Simulation summary

## Sr6Ga2RuO12 [C2/m]
DFT-r2SCAN results
single-crystal elastic constant C44: 66.0 GPa
single-crystal elastic constant C55: 66.7 GPa
single-crystal elastic constant C66: 64.9 GPa
single-crystal elastic constant C15: -0.2 GPa
single-crystal elastic constant C25: 0.4 GPa
single-crystal elastic constant C35: 0.4 GPa

## BiTa₂O₆F [Imma]
DFT-r2SCAN results
single-crystal elastic constant C44: 107 GPa
single-crystal elastic constant C55: 82.1 GPa
single-crystal elastic constant C66: 73.4 GPa

## C₃H₁₄FInN₂O₆P₂ [P1̄]
r2SCAN+rVV10 results
single-crystal elastic constant C11: 81.0 GPa
single-crystal elastic constant C12: 21.8 GPa
single-crystal elastic constant C13: 31.9 GPa
single-crystal elastic constant C22: 32.8 GPa
single-crystal elastic constant C23: 23.4 GPa
single-crystal elastic constant C33: 34.2 GPa

## ScZrTi₂N₄ [P2/m]
DFT-r2SCAN results
single-crystal elastic constant C46: 19.9 GPa